First-principles data

Calculations on Li5MnO4 (P-1) with hybrid DFT (HSE06) yield a calculated band gap of 4.36 eV.
With hybrid DFT (HSE06), we obtain for WOCl4 (I4, #79) a calculated band gap of 2.90 eV.
Calculations on ScSI (Pmmn, #59) (structure from r2SCAN with the rVV10 vdW correction) with G0W0 from HSE06 yield a calculated band gap of 3.53 eV.
Calculations on WCa2O5 (C2/c, #15) with hybrid DFT (HSE06) yield a calculated band gap of 3.90 eV.